Simulation summary

Q: What does r2SCAN meta-GGA give for Ba₄TeSI₂ (space group Imma, #74)?
A: The cell volume V is 1292 Å³, the number of formula units Z is 4 and the volume per atom is 40.36 Å³.

Task: estimate the r2SCAN meta-GGA result for Sc₄Al₂O (space group I4/mmm, #139).
Answer: cell volume (14 atoms) 271.6 Å³

Q: What does r2SCAN meta-GGA give for CaPt₃B₂ (space group P6/mmm, #191)?
A: The cell volume V is 83.88 Å³ and the number of formula units Z is 1.

Q: What does MACE-MPA-0 (machine-learned potential) give for Lu₂Cu₂In (space group P4/mbm, #127)?
A: The cell volume (Z = 2) is 203.5 Å³.

Q: What does DFT (PBEsol) give for Co3Ir6Ag2Cu (space group Pm)?
A: The conventional cell volume (Z = 1) is 160.4 Å³ and the volume per atom is 13.36 Å³.

Q: What does r2SCAN meta-GGA give for Mo2Ga3Si (space group Fdd2)?
A: The volume of the conventional unit cell is 825.6 Å³ and the number of atoms in the cell is 48.

Task: estimate the PET-MAD-S 1.6 (machine-learned potential) result for Ca6Si2NF (space group Fm-3m).
Answer: unit cell volume (Z = 4) 863.6 Å³ and volume per atom 21.59 Å³

Task: estimate the MACE-MPA-0 (machine-learned potential) result for Mg4Zn4TeSSe6 (space group Cm).
Answer: cell volume (32 atoms) 821.2 Å³ and volume per atom 25.66 Å³